| Crystal | Symmetry | Functional | Remark | Result |
|---|---|---|---|---|
| Mn-Fe-Pd compound Mn₃FePd₄ | P4/mmm | PET-OMat-S (machine-learned potential) | not the ground state | volume of the unit cell (8 atoms) 118.2 Å³; volume per atom 14.77 Å³ |
| wurtzite mercuric telluride | P6₃mc | r²SCAN | - | cell volume (Z = 2) 142.5 Å³; volume per atom 35.63 Å³ |
| InGa2N2Sb | Imm2 | GGA-PBE | - | unit cell volume 214.0 Å³; number of atoms in the cell 12 |
| CdHfN₂ (cadmium hafnium nitride) | R-3m | r²SCAN | - | unit cell volume (hexagonal axes) 178.5 Å³; number of formula units Z 3; volume per atom 14.88 Å³ |
| Mg₇Se₆Te | R3m | r²SCAN | - | unit-cell volume (hexagonal axes, 42 atoms) 1141 Å³ |
| Sr₂AgSi₂ (strontium silver silicide) | C2/m | r²SCAN | - | unit cell volume (20 atoms) 521.8 Å³; volume per atom 26.09 Å³ |
| Ti-Rh-Cu-Al compound TiRh₂CuAl₈ | Cmmm | GGA-PBE | - | conventional cell volume (24 atoms) 425.3 Å³ |
| L12 FeNi₃ | - | CHGNet 0.3.0 (machine-learned potential) | - | volume of the unit cell 43.70 Å³; number of formula units Z 1 |
| Ni₆CSn₂ | P-62m | GGA-PBE | - | unit cell volume (9 atoms) 113.0 Å³ |
| Al₇Cr₃Te₁₄ (aluminum chromium telluride) | R-3 | r²SCAN+rVV10 | - | unit cell volume (hexagonal axes) 4329 Å³; number of formula units Z 6 |
| K-Ag-Pb-Bi compound K₄AgPbBi₂ | Pm | r²SCAN+rVV10 | - | unit cell volume (16 atoms) 586.4 Å³ |
| Co-Be compound CoBe₅ | F-43m | r²SCAN | - | volume of the unit cell 191.3 Å³; number of formula units Z 4 |
| Sr₈Y₃Cu₈RhNb₄O₃₂ | P1 | r²SCAN+U | - | volume of the conventional unit cell 691.0 Å³; number of atoms in the cell 56 |
| Zn₃InGaN₄ (zinc indium gallium nitride) | Cmc2₁ | r²SCAN | - | unit cell volume (108 atoms) 1341 Å³ |
| KAgC2O5 | P1 | r²SCAN | - | unit cell volume 122.0 Å³; number of formula units Z 1 |
| Cd₂BiCl (cadmium bismuth chloride) | R3m | WC | - | volume of the conventional unit cell (hexagonal axes) 404.1 Å³; number of formula units Z 3 |
| La4SSe5 | Immm | PET-OMAD-S (machine-learned potential) | - | cell volume 616.6 Å³; number of formula units Z 2 |
| Ta₂CoPt₂CuAl₂ | P-4m2 | r²SCAN | - | conventional cell volume (Z = 1) 118.9 Å³ |
| Pt-Al-Pb compound PtAl₄Pb | P4/mmm | GGA-PBEsol | - | unit cell volume (6 atoms) 121.7 Å³ |
| Sr₈Ca₁₅ZnSb₁₆ (strontium calcium zinc antimonide) | Cm | HSEsol | - | unit-cell volume 2792 Å³; number of atoms in the cell 80; volume per atom 34.90 Å³ |
| Tl₂PbBr₄ (thallium lead bromide) | I-42d | GGA-PBEsol | - | cell volume V (Z = 4) 859.6 Å³; volume per atom 30.70 Å³ |
| Ga₂TiS₅ (gallium titanium sulfide) | P-1 | r²SCAN+rVV10 | - | volume of the unit cell 671.7 Å³; number of formula units Z 4 |
| B1 barium monoxide | - | PET-OMAD-S+D3(BJ) (machine-learned potential) | - | conventional cell volume (Z = 4) 162.6 Å³; volume per atom 20.32 Å³ |
| Sc-Pd-Ga-Sn compound Sc₆Pd₂Ga₃Sn | I4mm | SevenNet-l3i5 (machine-learned potential) | - | cell volume V (24 atoms) 472.2 Å³; volume per atom 19.68 Å³ |
| NaMoSi2O6 | P-1 | r²SCAN | - | unit cell volume 218.4 Å³; number of atoms in the cell 20 |
| Mg2Ga | C2/m | r²SCAN | - | unit cell volume 241.2 Å³; number of formula units Z 4; volume per atom 20.10 Å³ |
| Ge5C7 | P3m1 | GGA-PBE | - | volume of the unit cell 139.9 Å³; number of formula units Z 1 |
| GaAs | Pnnm | r²SCAN+rVV10 | - | unit cell volume 187.6 Å³; number of formula units Z 4 |
| Nb4SiC2P | P-6m2 | BEEF-vdW | - | volume of the conventional unit cell 110.6 Å³; number of atoms in the cell 8 |
| V2Mo2O11 | Pnma | r²SCAN+U | - | volume of the unit cell 905.4 Å³; number of atoms in the cell 60 |
| lutetium trifluoride (LuF₃) | P6₃/mmc | BEEF-vdW | - | unit cell volume (8 atoms) 94.07 Å³ |
| Sr-Ca-Zn compound SrCaZn₃ | Cmcm | r²SCAN | - | unit cell volume (Z = 4) 510.0 Å³; volume per atom 25.50 Å³ |